{"compound": "monoclinic Cd2Tl6Br3Cl7", "space_group": "Cm, monoclinic", "system": "sulfur atom occupying a chlorine lattice site (SCl)", "method": "r2SCAN+rVV10, against HSE06's band edges", "dopant acceptor ionisation energy from the valence-band edge [eV]": 0.40, "trap depth of the deepest defect level, relative to the nearest band edge [eV]": 0.40}